Q: What does r2SCAN+rVV10 give for rhombohedral NbRuTe (niobium ruthenium telluride) in R-3m?
A: The nearest-neighbour Ru–Nb distance is 2.42 Å and the nearest-neighbour Ru–Te distance is 2.75 Å.

Q: What does DFT-r2SCAN give for orthorhombic CaDyCuSe3 (calcium dysprosium copper selenide) in Cmcm?
A: The nearest-neighbour Cu–Se distance is 2.43 Å, the nearest-neighbour Dy–Se distance is 2.84 Å and the nearest-neighbour Ca–Se distance is 2.99 Å.

Q: What does r2SCAN+U give for BaYCuCoO5 in P4mm?
A: The nearest-neighbour Co–O distance is 1.78 Å, the nearest-neighbour Cu–O distance is 1.94 Å, the nearest-neighbour Y–O distance is 2.35 Å and the nearest-neighbour Ba–O distance is 2.75 Å.

Q: What does DFT-r2SCAN give for orthorhombic Ca4MnN4 (calcium manganese nitride) in Pnma?
A: The nearest-neighbour Mn–N distance is 1.66 Å and the nearest-neighbour Ca–N distance is 2.27 Å.

Task: estimate the r2SCAN+rVV10 result for monoclinic CsCuRhCl6 (cesium copper rhodium chloride) in C2.
Answer: nearest-neighbour Cu–Cl distance 2.32 Å, nearest-neighbour Rh–Cl distance 2.33 Å and nearest-neighbour Cs–Cl distance 3.39 Å

Q: What does r2SCAN+rVV10 give for monoclinic Sb2CNH3F14 in P2_1/m?
A: The nearest-neighbour N–H distance is 1.03 Å, the nearest-neighbour C–F distance is 1.32 Å, the nearest-neighbour H–F distance is 1.80 Å and the nearest-neighbour Sb–F distance is 1.86 Å.

Task: estimate the DFT-r2SCAN result for tetragonal SrPbMo2O8 (strontium lead molybdenum oxide) in I-4m2.
Answer: nearest-neighbour Mo–O distance 1.77 Å, nearest-neighbour Sr–O distance 2.53 Å and nearest-neighbour Pb–O distance 2.54 Å

Q: What does DFT-r2SCAN give for NaMnTeO6 in P-31c?
A: The nearest-neighbour Mn–O distance is 1.86 Å, the nearest-neighbour Te–O distance is 1.93 Å and the nearest-neighbour Na–O distance is 2.43 Å.

Q: What does DFT-r2SCAN give for monoclinic PtAuGe3 (platinum gold germanide) in C2/m?
A: The nearest-neighbour Pt–Ge distance is 2.46 Å and the nearest-neighbour Au–Ge distance is 2.56 Å.

Task: estimate the DFT-r2SCAN result for trigonal Ba3AgTe2O9 in P-3m1.
Answer: nearest-neighbour Te–O distance 1.91 Å, nearest-neighbour Ag–O distance 2.32 Å and nearest-neighbour Ba–O distance 2.93 Å

Q: What does DFT-r2SCAN give for monoclinic Y6Se3S2 in C2/m?
A: The nearest-neighbour Y–S distance is 2.72 Å and the nearest-neighbour Y–Se distance is 2.86 Å.

Q: What does DFT-r2SCAN give for rhombohedral Ba6RhAu2S (barium rhodium gold sulfide) in R3?
A: The nearest-neighbour Ba–Rh distance is 3.05 Å, the nearest-neighbour Ba–S distance is 3.17 Å and the nearest-neighbour Ba–Au distance is 3.25 Å.

Task: estimate the DFT-r2SCAN result for trigonal potassium fluorogermanate.
Answer: nearest-neighbour Ge–F distance 1.81 Å and nearest-neighbour K–F distance 2.82 Å

Task: estimate the DFT-r2SCAN result for trigonal LuGaTeO6 in P312.
Answer: nearest-neighbour Te–O distance 1.93 Å, nearest-neighbour Ga–O distance 1.98 Å and nearest-neighbour Lu–O distance 2.25 Å

Q: What does DFT-r2SCAN give for rhombohedral Sr-Ni-Rh-Ga compound SrNi2RhGa4 in R-3m?
A: The nearest-neighbour Ni–Ga distance is 2.44 Å, the nearest-neighbour Rh–Ga distance is 2.56 Å and the nearest-neighbour Sr–Ga distance is 3.20 Å.

Q: What does DFT-r2SCAN give for orthorhombic Mn2FeIrP2 (manganese iron iridium phosphide) in Pmc2_1?
A: The nearest-neighbour Fe–P distance is 2.17 Å, the nearest-neighbour Ir–P distance is 2.33 Å and the nearest-neighbour Mn–P distance is 2.44 Å.

Task: estimate the DFT-r2SCAN result for Y2Co3Al in P63/mmc.
Answer: shortest Co–Co bond length 2.50 Å, nearest-neighbour Co–Al distance 2.66 Å and nearest-neighbour Y–Co distance 3.03 Å

Q: What does DFT-r2SCAN give for rhombohedral ordered AgIn0.5Ga0.5 in R-3m?
A: The nearest-neighbour Ag–Ga distance is 2.78 Å and the nearest-neighbour Ag–In distance is 3.00 Å.

Q: What does DFT-r2SCAN give for monoclinic BaSn(AsO4)2 in C2/m?
A: The nearest-neighbour As–O distance is 1.66 Å, the nearest-neighbour Sn–O distance is 2.01 Å and the nearest-neighbour Ba–O distance is 2.76 Å.

Q: What does DFT-r2SCAN give for tetragonal AuSc5Se4 (gold scandium selenide) in I4/m?
A: The nearest-neighbour Au–Sc distance is 2.70 Å and the nearest-neighbour Sc–Se distance is 2.73 Å.

Task: estimate the DFT-r2SCAN result for tetragonal La-Mg-Pt-Ga compound LaMg2PtGa in I4mm.
Answer: nearest-neighbour Pt–Ga distance 2.55 Å, nearest-neighbour Mg–Pt distance 2.74 Å and nearest-neighbour La–Pt distance 3.25 Å

Q: What does r2SCAN+rVV10 give for monoclinic CaAgSn2Te4 (calcium silver tin telluride) in P2/m?
A: The nearest-neighbour Ag–Te distance is 3.05 Å, the nearest-neighbour Sn–Te distance is 3.09 Å and the nearest-neighbour Ca–Te distance is 3.10 Å.

Task: estimate the r2SCAN+rVV10 result for monoclinic RaSr5Se6 (radium strontium selenide) in C2/m.
Answer: nearest-neighbour Sr–Se distance 3.06 Å and nearest-neighbour Ra–Se distance 3.28 Å

Q: What does DFT-r2SCAN give for monoclinic Ca-Ag-Zn compound Ca3Ag4Zn2 in C2/m?
A: The nearest-neighbour Ag–Zn distance is 2.60 Å and the nearest-neighbour Ca–Ag distance is 3.12 Å.

Task: estimate the DFT-r2SCAN result for cubic Ba4Os6O18Cl in I23.
Answer: nearest-neighbour Os–O distance 1.96 Å, nearest-neighbour Ba–O distance 2.67 Å and nearest-neighbour Ba–Cl distance 3.01 Å

Q: What does DFT-r2SCAN give for orthorhombic Ag-Zn compound Ag13Zn3 in Amm2?
A: The nearest-neighbour Ag–Zn distance is 2.79 Å and the shortest Ag–Ag bond length is 2.81 Å.

Q: What does DFT-r2SCAN give for orthorhombic Ca-Ag-Al compound Ca6Ag5Al in Immm?
A: The nearest-neighbour Ca–Ag distance is 3.14 Å and the nearest-neighbour Ca–Al distance is 3.20 Å.

Task: estimate the DFT-r2SCAN result for rhombohedral Fe3ZnN (iron zinc nitride) in R-3m.
Answer: nearest-neighbour Fe–N distance 1.91 Å and nearest-neighbour Fe–Zn distance 2.64 Å

Q: What does DFT-r2SCAN give for EuPdZn in Pnma?
A: The nearest-neighbour Pd–Zn distance is 2.64 Å and the nearest-neighbour Eu–Pd distance is 3.07 Å.

Q: What does r2SCAN+rVV10 give for monoclinic Rb3Tl2US6 (rubidium thallium uranium sulfide) in C2/m?
A: The nearest-neighbour U–S distance is 2.59 Å, the nearest-neighbour Tl–S distance is 2.99 Å and the nearest-neighbour Rb–S distance is 3.23 Å.

Task: estimate the DFT-r2SCAN result for monoclinic ordered HfGa0.5Al0.5 in P2_1/m.
Answer: nearest-neighbour Ga–Al distance 2.58 Å and nearest-neighbour Hf–Ga distance 2.82 Å

Task: estimate the DFT-r2SCAN result for monoclinic Co2MnSe4 (cobalt manganese selenide) in C2/m.
Answer: nearest-neighbour Co–Se distance 2.38 Å and nearest-neighbour Mn–Se distance 2.60 Å